Simulation summary

SrCaS2 (P4/mmm) by PBEsol → volume of the unit cell 98.10 Å³, number of formula units Z 1, volume per atom 24.52 Å³
TaCu3 (Fm-3m) by MACE-MPA-0 (machine-learned potential) → volume of the unit cell (16 atoms) 215.4 Å³
KNa(HNO3)4(NO3)2 (P1) by r²SCAN+D3 → volume of the unit cell 351.3 Å³, number of atoms in the cell 30
NbCrMo4N6 (P3m1) by PBE → volume of the unit cell (Z = 1) 119.4 Å³
Ag2HgSnS4 (I-42m) by BEEF-vdW → volume of the unit cell 419.5 Å³, number of formula units Z 2
D019 Ti3Ga (P63/mmc) by r2SCAN → volume of the unit cell (8 atoms) 129.3 Å³, volume per atom 16.16 Å³
BaSr3Zn2 (P4mm) by SevenNet-0 (machine-learned potential) → volume of the unit cell 240.0 Å³, number of formula units Z 1
Mg2WCu3 (P4/mmm) by MACE-MPA-0 (machine-learned potential) → volume of the unit cell (6 atoms) 87.76 Å³, volume per atom 14.63 Å³
Ra4TiO6 (R-3c) by r2SCAN → volume of the unit cell (hexagonal axes, 66 atoms) 1253 Å³
HfTiO2 (P-6) by r2SCAN → volume of the unit cell 137.9 Å³, number of formula units Z 3, volume per atom 11.49 Å³
Mg2GaIn3O8 (R-3m) by r2SCAN → volume of the unit cell (hexagonal axes, 42 atoms) 513.0 Å³
Sc3Ni4 (R-3) by r2SCAN → volume of the unit cell (hexagonal axes, Z = 6) 625.0 Å³
Fe2Ga3 (I4/mmm) by r2SCAN → volume of the unit cell 135.2 Å³, number of atoms in the cell 10
Pd2OF2 (I41/amd) by r2SCAN → volume of the unit cell 375.6 Å³, number of atoms in the cell 20, volume per atom 18.78 Å³
CsPtSn4 (I4/mcm) by PBE → volume of the unit cell 802.6 Å³, number of formula units Z 4
WC-type NbN (P-6m2) by PBE → volume of the unit cell 21.86 Å³, number of formula units Z 1
CrNi6Zn (P4/mmm) by r2SCAN → volume of the unit cell (8 atoms) 87.44 Å³, volume per atom 10.93 Å³
Ba3CaBi2 (P4/mmm) by r2SCAN → volume of the unit cell (12 atoms) 507.7 Å³
CuAg3Sb4 (Cm) by PBEsol → volume of the unit cell 336.7 Å³, number of formula units Z 2
Mg2HgSe3 (C2/m) by r2SCAN → volume of the unit cell (Z = 4) 522.1 Å³
Pb2SiC (P-6m2) by LDA → volume of the unit cell (4 atoms) 99.57 Å³
Mg2Ir12P7 (P-6) by r2SCAN → volume of the unit cell 302.8 Å³, number of formula units Z 1, volume per atom 14.42 Å³
Sc2AlInN4 (Pmmm) by PET-OMat-S (machine-learned potential) → volume of the unit cell (8 atoms) 89.61 Å³
TiRhCoCu (F-43m) by PBEsol → volume of the unit cell (16 atoms) 200.1 Å³